Compound	Space group	Theory	Remark	Mean electron effective mass [m_e]
NaAgFeBr5	C2/c	r2SCAN+U+rVV10	-	10.00
BSiSbN4	R3	rVV10	-	0.61
nickel(III) fluoride	P2/m	r2SCAN+U+rVV10	-	6.10
Ba3Zr2VO9	C2/m	r2SCAN+U	-	2.20
ordered Hf0.25Zr0.25Ti0.5NiGe	Pm	HISS	doubtful	0.52
MgHgZn2S3Se	Cm	HSE06	-	0.17
Cs3AsCl6	P21/c	r2SCAN+rVV10	-	1.80
NaSnGaF6	P3	HSE06	doubtful	0.74